Calculated properties

MACE-MPA-0 (machine-learned potential) predicts that orthorhombic NbY₃O₇ (Cmcm) has a formation energy of -3.43 eV per atom.

OFR2 gives tetragonal double perovskite AuAgCs₂Cl₆ an electron effective mass of 0.68 electron masses.

HSE06+D3 gives tetragonal PbSiAs₂ (I4̄2d) a calculated band gap of 0.34 eV.

HSE06 predicts that triclinic C₁₀H₇Br₂NO₃S (P1̄) has a calculated least direct gap of 3.68 eV and a calculated band gap with spin-orbit coupling of 3.56 eV.

PET-MAD-S 1.6 (machine-learned potential) gives hexagonal SnIn₄C₂S (P6̄m2) a formation energy of 0.46 eV per atom.

r2SCAN+rVV10 predicts that monoclinic ZnBrF (P2₁/c) has an exfoliation energy of 9.1 meV/Å², an exfoliation energy of 27 meV/atom, a layer ionisation energy of 7.83 eV and a layer electron affinity of 3.18 eV.

r2SCAN+SOC predicts that n-type carriers in orthorhombic InZnON (Pmc2₁) (remark: The undoped crystal's own electrons and holes change the coefficient by 10 μV/K or more up to 10¹⁸ per cm³ at 600 K and up to 10¹⁹ at 900 K, and the second set's often at heavier doping and lower temperature too. Those values hang on the gap, and on giving electrons and holes the same relaxation time. r2SCAN usually makes a gap too narrow. HSE06 gives these bands a gap of 1.10 eV) has a highest power factor over relaxation time (300 K) of 0.89 ×10¹⁰ W/(m K² s), a highest power factor over relaxation time (600 K) of 2.6 ×10¹⁰ W/(m K² s) and a highest power factor over relaxation time (900 K) of 5.1 ×10¹⁰ W/(m K² s).

HSE06 gives monoclinic C₂₈H₃₂CdO₉ (C2) a calculated least direct gap of 3.75 eV and a calculated band gap with spin-orbit coupling of 3.74 eV.

r2SCAN gives orthorhombic In₄Pd₂Er₅ (Pbam) a states at the Fermi level per eV per atom of its element (Er 5d) of 0.74, a states at the Fermi level per eV per atom of its element (Pd 4d) of 0.11, a states at the Fermi level per eV per atom of its element (In 5s) of 0.031 and a states at the Fermi level per eV per atom of its element (In 5p) of 0.36.

r2SCAN+rVV10 gives hexagonal SnGaSb (P6₃mc) an energy above competing phases of 44 meV/atom, a cohesive energy of 3.19 eV/atom and a states at Fermi level of 0.02 per eV per atom.

r2SCAN gives hexagonal SnRh₃CaSi (P6̄m2) a unscreened plasma energy of free electrons of 4.60 eV, a least unscreened plasma energy over polarisations of 2.68 eV, a lowest plasmon of 16.15 eV, a plasmonic quality −ε1/ε2 at 633 nm of 0.34, a sunlight absorbed by an opaque piece of 39 % and a daylight through a 10 nm film of 33 %.

r2SCAN+rVV10 gives orthorhombic ordered SnTe₀.₇₅Se₀.₂₅ (Cmmm) a bulk modulus of 48 GPa.

LDA predicts that V5Au7 (C2/m) has a magnetic moment of 0.25 μB per atom.

PBEsol predicts that D03 Mn₃Si ((001) in-plane biaxial strain of -0.5%) (remark: doubtful) has a magnetic moment of 0.27 μB per atom.

WC gives the point defect Co(Li) in elpasolite AlLiK₂H₆ (1 out of 4) a net spin moment of the cell of 2 μB and a largest spin moment on one atom of 1.660 μB.

r2SCAN+U predicts that the (010) facet of monoclinic MoYO₄ (C2/c) (terminated by 2 O, with Y beneath) has a filled surface states above valence top of 0.41 eV and a tensile surface stress averaged over directions of 0.7 N/m.